Calculated properties

## double perovskite Ba2NaReO6
PBEsol results
volume of the unit cell: 560.8 Å³
number of formula units Z: 4

## CaC2-type barium peroxide
PBE0 results
volume of the unit cell (Z = 2): 99.18 Å³
volume per atom: 16.53 Å³